Calculated properties

Q: What does r2SCAN+rVV10 give for Cs<sub>2</sub>TeS (space group Pnma, orthorhombic)?
A: The energy above the hull (EAH) is 0.0 meV per atom, the atomisation energy per atom is 2.92 eV per atom, the ρ<sub>calc</sub> is 4.39 g/cm^3 and the formation energy per atom including spin-orbit coupling is -1.133 eV per atom.

Q: What does DFT (r2SCAN) give for CaTiF<sub>6</sub> (space group R-3, rhombohedral)?
A: The energy above the hull (EAH) is 0.0 meV per atom, the atomisation energy per atom is 5.42 eV per atom and the ρ<sub>calc</sub> is 2.58 g/cm^3.

Task: estimate the r2SCAN+rVV10 result for Rb<sub>4</sub>Ce<sub>3</sub>ScTe<sub>8</sub> (space group R-3m, rhombohedral).
Answer: energy above the hull (EAH) 16 meV per atom, atomisation energy per atom 4.14 eV per atom, ρ<sub>calc</sub> 4.96 g/cm^3 and formation energy per atom including spin-orbit coupling -1.593 eV per atom

Task: estimate the DFT (r2SCAN) result for BaHg<sub>2</sub>ZnF<sub>8</sub> (space group P2/m, monoclinic).
Answer: energy above the hull (EAH) 78 meV per atom, atomisation energy per atom 3.39 eV per atom, ρ<sub>calc</sub> 6.78 g/cm^3 and formation energy per atom including spin-orbit coupling -2.424 eV per atom

Q: What does DFT (r2SCAN) give for AcScNpO<sub>6</sub> (space group P-31c, trigonal)?
A: The energy above the hull (EAH) is 0.0 meV per atom, the atomisation energy per atom is 6.74 eV per atom, the ρ<sub>calc</sub> is 7.11 g/cm^3 and the formation energy per atom including spin-orbit coupling is -3.555 eV per atom.

Q: What does DFT (r2SCAN) give for Sr<sub>2</sub>GeO<sub>4</sub> (space group Ama2, orthorhombic)?
A: The energy above the hull (EAH) is 58 meV per atom, the atomisation energy per atom is 5.38 eV per atom and the ρ<sub>calc</sub> is 4.77 g/cm^3.

Q: What does r2SCAN+rVV10 give for Ba<sub>7</sub>I<sub>2</sub>Cl<sub>12</sub> (space group P-6, hexagonal)?
A: The energy above the hull (EAH) is 2 meV per atom, the atomisation energy per atom is 4.54 eV per atom, the ρ<sub>calc</sub> is 4.20 g/cm^3 and the formation energy per atom including spin-orbit coupling is -2.908 eV per atom.

Q: What does r2SCAN+rVV10 give for C30H24Cl6N4O8Zn2 (space group P-1)?
A: The energy above the hull (EAH) is 296 meV per atom, the atomisation energy per atom is 4.91 eV per atom and the ρ<sub>calc</sub> is 1.84 g/cm^3.

Task: estimate the DFT (r2SCAN) result for K<sub>3</sub>NbO(PO<sub>4</sub>)<sub>2</sub> (space group P2<sub>1</sub>/c, monoclinic).
Answer: energy above the hull (EAH) 0.0 meV per atom, atomisation energy per atom 5.36 eV per atom and ρ<sub>calc</sub> 3.08 g/cm^3

Q: What does r2SCAN+U+rVV10 give for CsRbMn<sub>2</sub>Cl<sub>6</sub> (space group P6<sub>3</sub>/mmc, hexagonal)?
A: The energy above the hull (EAH) is 0.0 meV per atom and the ρ<sub>calc</sub> is 3.36 g/cm^3.

Q: What does DFT (r2SCAN) give for inverse spinel MgGa<sub>2</sub>O<sub>4</sub> (space group Imma, orthorhombic)?
A: The energy above the hull (EAH) is 6 meV per atom, the atomisation energy per atom is 5.07 eV per atom and the ρ<sub>calc</sub> is 5.35 g/cm^3.
Experiment gives MgGa2O4 (spinel, Fd-3m) a density of 5.298 g/cm³ (X-ray density).

Task: estimate the DFT (r2SCAN) result for K<sub>2</sub>AlHF<sub>4</sub> (space group P4/mmm, tetragonal).
Answer: energy above the hull (EAH) 19 meV per atom, atomisation energy per atom 4.27 eV per atom and ρ<sub>calc</sub> 2.42 g/cm^3

Task: estimate the r2SCAN+U result for CoCrO<sub>4</sub>H<sub>2</sub> (space group P-3m1, trigonal).
Answer: energy above the hull (EAH) 24 meV per atom and ρ<sub>calc</sub> 4.58 g/cm^3

Task: estimate the r2SCAN+rVV10 result for Ag<sub>2</sub>GeTeS<sub>2</sub> (space group Imm2, orthorhombic).
Answer: energy above the hull (EAH) 37 meV per atom, atomisation energy per atom 3.38 eV per atom, ρ<sub>calc</sub> 5.35 g/cm^3 and formation energy per atom including spin-orbit coupling -0.201 eV per atom

Q: What does DFT (r2SCAN) give for LiEuCu<sub>2</sub>F<sub>8</sub> (space group I422, tetragonal)?
A: The energy above the hull (EAH) is 31 meV per atom, the atomisation energy per atom is 4.30 eV per atom and the ρ<sub>calc</sub> is 5.06 g/cm^3.

Task: estimate the r2SCAN+U result for K<sub>3</sub>Cu<sub>2</sub>NiF<sub>9</sub> (space group C2, monoclinic).
Answer: energy above the hull (EAH) 10 meV per atom and ρ<sub>calc</sub> 4.01 g/cm^3

Q: What does r2SCAN+rVV10 give for ZnSn<sub>2</sub>Br<sub>6</sub> (space group C2/c, monoclinic)?
A: The energy above the hull (EAH) is 52 meV per atom, the atomisation energy per atom is 2.79 eV per atom, the ρ<sub>calc</sub> is 4.40 g/cm^3 and the formation energy per atom including spin-orbit coupling is -0.832 eV per atom.

Task: estimate the r2SCAN+rVV10 result for KTbMgBr<sub>6</sub> (space group P-31c, trigonal) (remark: 4f levels left out).
Answer: energy above the hull (EAH) 28 meV per atom and ρ<sub>calc</sub> 3.89 g/cm^3

Task: estimate the DFT (r2SCAN) result for CaSO<sub>3</sub> (space group P2<sub>1</sub>/c, monoclinic).
Answer: energy above the hull (EAH) 85 meV per atom, atomisation energy per atom 5.03 eV per atom and ρ<sub>calc</sub> 3.05 g/cm^3

Q: What does DFT (r2SCAN) give for K3EuGe2O7 (space group P63/mmc)?
A: The energy above the hull (EAH) is 0.0 meV per atom, the atomisation energy per atom is 4.68 eV per atom and the ρ<sub>calc</sub> is 3.78 g/cm^3.

Task: estimate the r2SCAN+U result for Ce2AlVO6 (space group P21/c).
Answer: energy above the hull (EAH) 11 meV per atom and ρ<sub>calc</sub> 6.60 g/cm^3

Task: estimate the r2SCAN+rVV10 result for La<sub>3</sub>InSe<sub>6</sub> (space group Cmc2<sub>1</sub>, orthorhombic).
Answer: energy above the hull (EAH) 29 meV per atom, atomisation energy per atom 5.08 eV per atom and ρ<sub>calc</sub> 5.56 g/cm^3

Task: estimate the DFT (r2SCAN) result for Sr<sub>2</sub>Cu<sub>2</sub>ZnO<sub>2</sub>S<sub>2</sub> (space group I4/mmm, tetragonal).
Answer: energy above the hull (EAH) 76 meV per atom, atomisation energy per atom 4.37 eV per atom and ρ<sub>calc</sub> 5.44 g/cm^3

Q: What does r2SCAN+rVV10 give for C<sub>30</sub>H<sub>32</sub>N<sub>6</sub>NiO<sub>4</sub>P<sub>2</sub>S<sub>4</sub> (space group P-1, triclinic)?
A: The energy above the hull (EAH) is 262 meV per atom, the atomisation energy per atom is 4.81 eV per atom and the ρ<sub>calc</sub> is 1.56 g/cm^3.

Q: What does r2SCAN+rVV10 give for C<sub>10</sub>H<sub>14</sub>MnN<sub>4</sub>O<sub>8</sub> (space group P-1, triclinic)?
A: The energy above the hull (EAH) is 215 meV per atom, the atomisation energy per atom is 4.74 eV per atom and the ρ<sub>calc</sub> is 1.84 g/cm^3.

Task: estimate the DFT (r2SCAN) result for VFeBeAl (space group F-43m, cubic).
Answer: energy above the hull (EAH) 57 meV per atom, atomisation energy per atom 4.40 eV per atom and ρ<sub>calc</sub> 5.35 g/cm^3

Q: What does r2SCAN+rVV10 give for ZrP2O6F2 (space group P-3m1)?
A: The energy above the hull (EAH) is 0.0 meV per atom, the atomisation energy per atom is 5.89 eV per atom and the ρ<sub>calc</sub> is 3.24 g/cm^3.

Q: What does DFT (r2SCAN) give for Cs<sub>3</sub>Tl(SeO<sub>4</sub>)<sub>2</sub> (space group P-3m1, trigonal)?
A: The energy above the hull (EAH) is 10 meV per atom, the atomisation energy per atom is 3.67 eV per atom, the ρ<sub>calc</sub> is 4.94 g/cm^3 and the formation energy per atom including spin-orbit coupling is -1.373 eV per atom.

Task: estimate the r2SCAN+rVV10 result for CmH2Br (space group R-3m).
Answer: energy above the hull (EAH) 0.0 meV per atom, atomisation energy per atom 3.74 eV per atom, ρ<sub>calc</sub> 8.27 g/cm^3, net magnetic moment 0.00 μB per formula unit and formation energy per atom including spin-orbit coupling -1.152 eV per atom

Q: What does r2SCAN+rVV10 give for C<sub>30</sub>H<sub>32</sub>N<sub>2</sub> (space group P-1, triclinic)?
A: The energy above the hull (EAH) is 151 meV per atom, the atomisation energy per atom is 4.96 eV per atom and the ρ<sub>calc</sub> is 1.23 g/cm^3.

Task: estimate the r2SCAN+rVV10 result for CsLaTeCl<sub>2</sub> (space group Cmcm, orthorhombic).
Answer: energy above the hull (EAH) 80 meV per atom, atomisation energy per atom 4.30 eV per atom, ρ<sub>calc</sub> 4.03 g/cm^3 and formation energy per atom including spin-orbit coupling -2.274 eV per atom

Q: What does DFT (r2SCAN) give for YNb3(PO4)6 (space group R3)?
A: The energy above the hull (EAH) is 0.0 meV per atom, the atomisation energy per atom is 6.01 eV per atom and the ρ<sub>calc</sub> is 3.13 g/cm^3.